At the PBEsol+DMFT level, FeZn₂InN (iron zinc indium nitride) in P4/mmm, tetragonal (remark: not the ground state) shows an electronic heat capacity coefficient γ of 15.420 mJ/(mol K²).